DFT results

- In3GaSe4 (R3m): LDA (remark: doubtful: it includes the strain energy of another functional's geometry) heat of formation -0.49 eV per atom